alpha-NaS, (10-10) surface, slab thickness = 17.5 Å; PBE+D3(BJ) (remark: doubtful: the gap is so narrow that the bands may be crossed or inverted); calculated band gap 0.1 eV
gray tin (Sn), ε_[110] = -1.6%, uniaxial; r2SCAN; density 5.611 g/cm3; mean nearest-neighbor separation 2.831 Å; minimum distance from Sn to its nearest neighbors 2.831 Å; longest Sn bond length in the first coordination shell 2.842 Å; mean lateral strain ε$_{lat}$ 0.403 % [experiment: unstrained Sn (gray tin, Fd-3m): density = 5.75 g/cm³]
ThTiO$_{4}$ (I4$_{1}$/amd); DD-r2SCANH with spin-orbit coupling; offset of the lowest direct gap above the band gap computed with DD-r²SCANH 0.16 eV
Ca2TaON2 (P-3m1); r2SCAN+rVV10; density 6.83 g/cm3; decomposition energy ΔE$_{d}$ (compound minus competing phases) 32 meV per atom; cohesive energy (E$_{coh}$) 6.27 eV/atom; electronic density of states at the Fermi level N(E$_{F}$) 0.21 per eV per atom
LiCrV2O6 (C2/c); PBE; largest local moment 2.48 Bohr magnetons; saturation magnetization 0.52 T; abs((N_↑ − N_↓)/(N_↑ + N_↓)) at E$_{F}$ 100 %; energy by which FM order is favored over the best competing order 8 meV per magnetic atom
ordered Ga$_{0.5}$Al$_{0.5}$P (P-4m2), +2.4% biaxial strain parallel to (110); PBEsol; atomic volume 21 Å^3/atom
Na$_{2}$InO$_{2}$F (P-3m1), temperature: 300; Boltzmann equation in PET-MAD (on a structure that the potential relaxed and DFT didn't); MLIP-BTE ⟨κ$_{lat}$⟩ at 300 K 8.10 W/(m K); MLIP-BTE lattice thermal conductivity κ$_{L}$ in the best-conducting direction at 300 K 10.60 W/(m K); smallest principal value of the MLIP-based BTE lattice thermal conductivity tensor at 300 K 3.10 W/(m K); ratio of maximum to minimum directional lattice thermal conductivity at 300 K from the Boltzmann transport equation with a machine learning interatomic potential 3.37; average isotopically pure lattice thermal conductivity at 300 K (BTE, machine-learning potential) 8.10 W/(m K); average phonon broadening relative to mode frequency at 300 K from the BTE with a machine-learning force field 2.7 %
GeVO$_{4}$ (I4$_{1}$md); r2SCAN; density 5.44 g/cm3; decomposition energy ΔE$_{d}$ (compound minus competing phases) 3 meV per atom; cohesive energy (E$_{coh}$) 5.54 eV/atom